DFT results

| Compound | Symmetry | System | Theory | Result |
|---|---|---|---|---|
| ordered W0.5Mo0.5Co | Cmmm, No. 65 | - | LAK | E_f 0.36 eV atom⁻¹ |
| K2NiAs2 | Cmcm | - | r²SCAN+rVV10 | rms displacement of As along the a axis at 298 K 0.120 angstrom; b-axis RMS displacement of As at 298 K 0.142 angstrom; rms displacement of As along c at 298 K 0.118 angstrom |
| SnMgSb2 | I-42d, No. 122 | mobile holes (h⁺) | HSE06 + spin-orbit coupling | thermoelectric power at room temperature and a carrier density of 1e+18 cm⁻³ 394 μV K⁻¹; thermoelectric power at room temperature and a carrier density of 1e+19 cm⁻³ 220 μV K⁻¹; thermoelectric power at room temperature and a carrier density of 1e+20 cm⁻³ 88 μV K⁻¹; thermoelectric power at room temperature and a carrier density of 1e+21 cm⁻³ 26 μV K⁻¹ |
| KHSeO3 | P-1 | at 300 K | r²SCAN | κL along a 1.0 W/(m·K); lattice thermal conductivity along [010] 1.1 W/(m·K); phonon thermal conductivity parallel to c 1.2 W/(m·K) |
| Cs2WBr4Cl2 | C2/m | - | HSE | computed E_gap 1.22 eV |
| Bi2Ag4O5 | Pnna, No. 52 | - | r²SCAN | Frohlich constant for electrons 2.10; Eb (electron polaron) 82 meV; polaron mass for electrons 2.2 m₀; mean energy of the longitudinal polar phonons 37 meV |
| Sn2NiMg2 | C2/m, No. 12 | - | r²SCAN | E_f -0.20 eV atom⁻¹ |
| CdKCl3 | Pnma, No. 62 | mobile holes (h⁺) | HSE06 + spin-orbit coupling | thermoelectric power at 600 K and a carrier density of 1e+18 cm⁻³ 801 μV K⁻¹; thermoelectric power at 600 K and a carrier density of 1e+19 cm⁻³ 603 μV K⁻¹; thermoelectric power at 600 K and a carrier density of 1e+20 cm⁻³ 405 μV K⁻¹; thermoelectric power at 600 K and a carrier density of 1e+21 cm⁻³ 209 μV K⁻¹ |